First-principles data

rock-salt CsF (Fm-3m) was studied in PBE, where its unit cell volume (Z = 4) equals 228.4 Å³ and its volume per atom equals 28.55 Å³.
Within BLYP, NbW (Cmmm) is found to have a cell volume of 70.42 Å³ and a number of atoms in the cell of 4.
Within HSE06, In15Y15CaSiO48 (#1) is found to have a unit cell volume (80 atoms) of 1016 Å³.
AlFeTi (#63) was studied in r2SCAN, where its cell volume V equals 344.4 Å³, its number of atoms in the cell equals 24 and its volume per atom equals 14.35 Å³.
AlMoNb2 (#225) was studied in PBEsol, where its unit cell volume (16 atoms) equals 262.6 Å³.
Within r2SCAN, Ta4SrO11 (#65) is found to have a volume of the unit cell (32 atoms) of 439.0 Å³.
Within HSE06, Pt2CuAl (Fm-3m) is found to have a unit cell volume of 220.6 Å³, a number of atoms in the cell of 16 and a volume per atom of 13.79 Å³.
Within PBE, SnSe (#198) is found to have a conventional cell volume (8 atoms) of 271.2 Å³.
Within r2SCAN, Al13In3S21 (#8) is found to have a conventional cell volume of 3448 Å³ and a number of formula units Z of 4.
Within r2SCAN, Mg3HgSe3Te (#156) is found to have a unit cell volume (8 atoms) of 228.8 Å³.
GaNiF6 (#2) was studied in r2SCANh, where its volume of the conventional unit cell (8 atoms) equals 87.60 Å³.
Within r2SCAN, Co4FeTi (#216) (remark: doubtful) is found to have a conventional cell volume (24 atoms) of 287.5 Å³.
Within PBE, L12 Ni3Ge (Pm-3m) is found to have a unit-cell volume (Z = 1) of 45.83 Å³.
Mg3Ba2O5 (#59) was studied in r2SCAN+rVV10, where its unit cell volume (Z = 2) equals 276.6 Å³.
Within r2SCAN+rVV10, Hf3GeO8 (#121) is found to have a volume of the conventional unit cell (24 atoms) of 257.3 Å³ and a volume per atom of 10.72 Å³.
Within r2SCAN+rVV10, KSr7Bi3Te3 (R3) is found to have a volume of the conventional unit cell (hexagonal axes) of 1525 Å³ and a number of formula units Z of 3.